Calculated properties

Mn₃Ni₄Ga (I4/mmm)
functional: DFT-r2SCAN
nickel electric field gradient (V_zz): -2.64 ×10²¹ V/m²
asymmetry parameter η of the Ni EFG tensor: 0.47
magnitude of the Ni quadrupole coupling constant: 10.4 MHz
highest pure quadrupole resonance frequency of nickel: 5.37 MHz
gallium electric field gradient (V_zz): 1.12 ×10²¹ V/m²
asymmetry parameter η of the Ga EFG tensor: 0.00

NaTl(SeO4)2 (C2/m)
functional: DFT-r2SCAN
sodium electric field gradient (V_zz): -0.95 ×10²¹ V/m²
asymmetry parameter η of the Na EFG tensor: 0.40
magnitude of the Na quadrupole coupling constant: 2.39 MHz
highest pure quadrupole resonance frequency of sodium: 1.22 MHz
thallium electric field gradient (V_zz): -5.19 ×10²¹ V/m²
asymmetry parameter η of the Tl EFG tensor: 0.63

NaCu₂TaS₄ (Ama2)
functional: DFT-r2SCAN
sodium electric field gradient (V_zz): 0.179 ×10²¹ V/m²
asymmetry parameter η of the Na EFG tensor: 0.44
magnitude of the Na quadrupole coupling constant: 0.450 MHz
highest pure quadrupole resonance frequency of sodium: 0.232 MHz
tantalum electric field gradient (V_zz): -10.1 ×10²¹ V/m²
asymmetry parameter η of the Ta EFG tensor: 0.19

Mn₂FePt₈ (C2/m)
functional: DFT-r2SCAN
manganese electric field gradient (V_zz): -1.68 ×10²¹ V/m²
asymmetry parameter η of the Mn EFG tensor: 0.11
magnitude of the Mn quadrupole coupling constant: 13.4 MHz
highest pure quadrupole resonance frequency of manganese: 4.01 MHz
iron electric field gradient (V_zz): -2.07 ×10²¹ V/m²
asymmetry parameter η of the Fe EFG tensor: 0.03

Sc3I7Cl (Cm)
functional: r2SCAN+rVV10
chlorine electric field gradient (V_zz): -2.46 ×10²¹ V/m²
asymmetry parameter η of the Cl EFG tensor: 0.01
magnitude of the Cl quadrupole coupling constant: 4.86 MHz
highest pure quadrupole resonance frequency of chlorine: 2.43 MHz

KCe₂Br₆ (C2/m)
functional: r2SCAN+U
potassium electric field gradient (V_zz): 0.195 ×10²¹ V/m²
asymmetry parameter η of the K EFG tensor: 0.19
magnitude of the K quadrupole coupling constant: 0.285 MHz
highest pure quadrupole resonance frequency of potassium: 0.143 MHz

Cs₄V₂O₃S₄ (Pnma)
functional: r2SCAN+rVV10
vanadium electric field gradient (V_zz): -2.94 ×10²¹ V/m²
asymmetry parameter η of the V EFG tensor: 0.12
magnitude of the V quadrupole coupling constant: 3.70 MHz
highest pure quadrupole resonance frequency of vanadium: 0.792 MHz

NbMo₃Fe₈ (P3m1)
functional: DFT-r2SCAN
niobium electric field gradient (V_zz): -0.19 ×10²¹ V/m²
asymmetry parameter η of the Nb EFG tensor: 0.00
magnitude of the Nb quadrupole coupling constant: 1.47 MHz
highest pure quadrupole resonance frequency of niobium: 0.245 MHz